Computed values

At the DFT (PBE) level, Cs2RbNi2Au5 in Amm2 shows a unit cell volume (20 atoms) of 542.0 Å³ and a volume per atom of 27.10 Å³.
At the DFT-LDA level, BaAg3Pb in I4mm shows a unit cell volume (Z = 2) of 249.9 Å³.
According to HSE06 hybrid DFT, TaAgGe2 in P4/nmm has a unit-cell volume (Z = 2) of 133.5 Å³.
At the r2SCAN meta-GGA level, LaNbO3 in Pnma shows a unit cell volume of 269.8 Å³, a number of atoms in the cell of 20 and a volume per atom of 13.49 Å³.